PBEsol run on Ti2Mn3Fe (R-3m) finished: magnetic moment = 2.64 μB per formula unit
r²SCAN run on GdPaO4 (R-3m) finished: magnetic moment per formula unit = 0.00 μB
r²SCAN run on MnBeB3 (Pmn21) finished: total magnetic moment = 0.00 μB/formula unit
r²SCAN run on Y3MnAlS7 (P63) finished: total spin moment = 0.00 μB/formula unit
r²SCAN run on BiTe4I (P3m1) finished: net moment = 0.00 μB/formula unit
r²SCAN run on AcAl11SiO17N2 (Cmc21) finished: total magnetic moment = 0.00 μB per formula unit
r²SCAN run on UZr7B16 (P6/mmm) finished: net magnetic moment = 0.00 μB per formula unit
PBEsol+SOC run on VMoSSe3 (P3m1) (remark: another spin order may be lower) finished: total magnetic moment per formula unit = 0.85 μB
r²SCAN run on AlN (F-43m) finished: net magnetic moment = 0.00 μB per formula unit
r²SCAN run on HoNiGe2 (Cmcm) (remark: other calculations of this phase find no net moment) finished: magnetic moment = 3.79 μB/formula unit
optB88-vdW+SOC run on VTi2Se6 (R-3) (remark: another spin order may be lower) finished: total magnetic moment = 1.17 μB per formula unit
HSE06 run on Cs4Zn7Sn6Sb10 (R3c) finished: total spin moment = 0.00 μB/formula unit